DFT-r2SCAN predicts that IrAuSn<sub>4</sub> in P4/mmm has a shear modulus of 25.6 GPa, a Young's modulus of elasticity of 70.5 GPa, a Poisson's ratio of 0.38, a crystallographic density D<sub>x</sub> of 10.3 g/cm^3, a bulk modulus of 95.9 GPa and an A<sub>U</sub> of 0.08.
DFT-r2SCAN gives YMgZn<sub>3</sub> in Cmcm a shear modulus of 31.3 GPa, a Young's modulus of elasticity of 81.0 GPa, a Poisson's ratio of 0.29, a crystallographic density D<sub>x</sub> of 5.32 g/cm^3 and a bulk modulus of 63.1 GPa.
r²SCAN+rVV10 gives C<sub>14</sub>H<sub>8</sub>CdN<sub>4</sub>O<sub>4</sub> in P2<sub>1</sub>/c a shear modulus of 13.4 GPa, a Young's modulus of elasticity of 35.8 GPa, a Poisson's ratio of 0.34, a crystallographic density D<sub>x</sub> of 2.18 g/cm^3, a bulk modulus of 23.1 GPa and an A<sub>U</sub> of 6.0.
DFT-r2SCAN gives BaSrAu3 in Cmcm a shear modulus of 18.4 GPa, a Young's modulus of elasticity of 48.8 GPa, a Poisson's ratio of 0.33, a crystallographic density D<sub>x</sub> of 9.35 g/cm^3, a bulk modulus of 45.6 GPa and an A<sub>U</sub> of 0.35.
r²SCAN+rVV10 gives C<sub>13</sub>H<sub>15</sub>ClN<sub>2</sub>O in P2<sub>1</sub> a shear modulus of 6.7 GPa, a Young's modulus of elasticity of 17.3 GPa, a Poisson's ratio of 0.29, a crystallographic density D<sub>x</sub> of 1.46 g/cm^3, a bulk modulus of 13.4 GPa and an A<sub>U</sub> of 1.9.
DFT-r2SCAN predicts that CaOsO3 in Pnma has a shear modulus of 75 GPa and a Young's modulus of elasticity of 201 GPa.
Measurements on CaIn2S4 (spinel, Fd-3m) find a density of 4.1 g/cm³. DFT-r2SCAN predicts that CaIn<sub>2</sub>S<sub>4</sub> in Imma has a shear modulus of 23.2 GPa, a Young's modulus of elasticity of 62.5 GPa, a Poisson's ratio of 0.35, a crystallographic density D<sub>x</sub> of 3.90 g/cm^3, a bulk modulus of 67.4 GPa and an A<sub>U</sub> of 0.82.
DFT-r2SCAN predicts that La<sub>2</sub>Ru<sub>2</sub>Ga<sub>3</sub> in P-1 has a shear modulus of 30.6 GPa, a Young's modulus of elasticity of 83.2 GPa, a Poisson's ratio of 0.36, a crystallographic density D<sub>x</sub> of 8.00 g/cm^3, a bulk modulus of 94.8 GPa and an A<sub>U</sub> of 3.9.
DFT-r2SCAN gives Zr<sub>5</sub>Si<sub>2</sub>Te<sub>2</sub> in Cmce a shear modulus of 63.1 GPa, a Young's modulus of elasticity of 159 GPa, a Poisson's ratio of 0.26, a crystallographic density D<sub>x</sub> of 6.75 g/cm^3, a bulk modulus of 108 GPa and an A<sub>U</sub> of 0.18.
DFT-r2SCAN gives Sm<sub>3</sub>FeGaS<sub>7</sub> in P6<sub>3</sub> a shear modulus of 31.1 GPa, a Young's modulus of elasticity of 80.5 GPa, a Poisson's ratio of 0.29, a crystallographic density D<sub>x</sub> of 5.19 g/cm^3, a bulk modulus of 64.7 GPa and an A<sub>U</sub> of 0.11.
DFT-r2SCAN gives ScNiGe in Pnma a shear modulus of 68.7 GPa, a Young's modulus of elasticity of 176 GPa, a Poisson's ratio of 0.28, a crystallographic density D<sub>x</sub> of 6.34 g/cm^3, a bulk modulus of 132 GPa and an A<sub>U</sub> of 0.22.
r²SCAN+rVV10 gives Tl2CaTe2 in R-3m a shear modulus of 16 GPa and a Young's modulus of elasticity of 40 GPa.
DFT-r2SCAN predicts that Zn<sub>15</sub>GeS<sub>16</sub> in I-43m has a shear modulus of 22 GPa and a Young's modulus of elasticity of 60 GPa.
DFT-r2SCAN gives Nb4GeSiC2 in P-6m2 a shear modulus of 111 GPa, a Young's modulus of elasticity of 284 GPa, a Poisson's ratio of 0.27, a crystallographic density D<sub>x</sub> of 7.28 g/cm^3, a bulk modulus of 210 GPa and an A<sub>U</sub> of 0.98.
Experiment gives CaSi2B2O8 (danburite, Pnma) a shear modulus of 64.2 GPa (single crystal, 298 K, isotropic average), a density of 3 g/cm³ (298 K, specific gravity) and a bulk modulus of 113.6 GPa (single crystal, isothermal, K' fixed at 4, single-crystal X-ray diffraction). DFT-r2SCAN predicts that CaSi<sub>2</sub>B<sub>2</sub>O<sub>8</sub> in P-1 has a shear modulus of 126 GPa, a Young's modulus of elasticity of 302 GPa, a Poisson's ratio of 0.20, a crystallographic density D<sub>x</sub> of 3.77 g/cm^3, a bulk modulus of 163 GPa and an A<sub>U</sub> of 0.63.
DFT-r2SCAN predicts that Rb4PtSi2O7 in P-1 has a shear modulus of 16.6 GPa, a Young's modulus of elasticity of 43.4 GPa, a Poisson's ratio of 0.31, a crystallographic density D<sub>x</sub> of 4.41 g/cm^3, a bulk modulus of 35.2 GPa and an A<sub>U</sub> of 1.2.
DFT-r2SCAN gives BaPtSi<sub>3</sub> in I4mm a shear modulus of 58.2 GPa, a Young's modulus of elasticity of 145 GPa, a Poisson's ratio of 0.25, a crystallographic density D<sub>x</sub> of 7.01 g/cm^3, a bulk modulus of 96.2 GPa and an A<sub>U</sub> of 0.07.
DFT-r2SCAN gives NaZr<sub>2</sub>N<sub>2</sub>Cl<sub>2</sub> in R-3m a shear modulus of 27 GPa and a Young's modulus of elasticity of 74 GPa.
DFT-r2SCAN predicts that Zr4TiSiSb2 in I4/mcm has a shear modulus of 66.8 GPa, a Young's modulus of elasticity of 170 GPa, a Poisson's ratio of 0.28, a crystallographic density D<sub>x</sub> of 7.03 g/cm^3, a bulk modulus of 127 GPa and an A<sub>U</sub> of 0.32.
DFT-r2SCAN predicts that Ti<sub>3</sub>Se in Cmcm has a shear modulus of 68 GPa and a Young's modulus of elasticity of 176 GPa.
r²SCAN+rVV10 gives RbAuI3 in C2/m a shear modulus of 5.3 GPa, a Young's modulus of elasticity of 14.3 GPa, a Poisson's ratio of 0.34, a crystallographic density D<sub>x</sub> of 5.54 g/cm^3, a bulk modulus of 14.9 GPa and an A<sub>U</sub> of 2.7.
r²SCAN+rVV10 predicts that Ag<sub>2</sub>MnSnSe<sub>4</sub> in Pmn2<sub>1</sub> has a shear modulus of 11.5 GPa, a Young's modulus of elasticity of 31.9 GPa, a Poisson's ratio of 0.39, a crystallographic density D<sub>x</sub> of 5.52 g/cm^3, a bulk modulus of 49.5 GPa and an A<sub>U</sub> of 0.48.
DFT (LDA) gives Hg<sub>6</sub>Cd in R-3 a shear modulus of 7 GPa and a Young's modulus of elasticity of 20 GPa.
DFT-r2SCAN predicts that ZrNiAl<sub>3</sub> in Pnma has a shear modulus of 77.9 GPa, a Young's modulus of elasticity of 194 GPa, a Poisson's ratio of 0.24, a crystallographic density D<sub>x</sub> of 4.84 g/cm^3, a bulk modulus of 126 GPa and an A<sub>U</sub> of 0.22.